Calculated properties

| Compound | Symmetry | Method | Result | measured |
|---|---|---|---|---|
| ThTl2I4Cl2 | C2/m, #12 | r²SCAN+rVV10 | E_above_hull 57 meV/atom; cohesive energy per atom 3.55 eV atom⁻¹; density ρ 5.90 g/cm³; E_form (SOC) -1.337 eV atom⁻¹ | - |
| AuZnCuF6 | C2/c, #15 | r²SCAN | E_above_hull 81 meV/atom; cohesive energy per atom 3.31 eV atom⁻¹; density ρ 6.13 g/cm³; E_form (SOC) -1.751 eV atom⁻¹ | - |
| CdLiK2Br5 | Cmc21, #36 | r²SCAN+rVV10 | E_above_hull 9 meV/atom; cohesive energy per atom 2.98 eV atom⁻¹; density ρ 3.78 g/cm³ | - |
| InSeO4H | P-1, #2 | r²SCAN | E_above_hull 0.0 meV/atom; cohesive energy per atom 3.92 eV atom⁻¹; density ρ 4.71 g/cm³ | - |
| RhMnBaO6 | P312, #149 | r²SCAN | E_above_hull 92 meV/atom; cohesive energy per atom 4.78 eV atom⁻¹; density ρ 5.07 g/cm³ | - |
| ScCuNa2F7 | Pnma, #62 | r²SCAN+U | E_above_hull 10 meV/atom; density ρ 3.47 g/cm³ | - |
| Li2S2O6·2H2O | Pnma, #62 | r²SCAN+rVV10 | E_above_hull 29 meV/atom; cohesive energy per atom 4.12 eV atom⁻¹; density ρ 2.32 g/cm³ | Li2S2O6(H2O)2 (phase not stated): density = 2.158 g/cm³ |
| MnBaCl4 | I41/amd, #141 | r²SCAN+U+rVV10 | E_above_hull 79 meV/atom; density ρ 2.82 g/cm³ | - |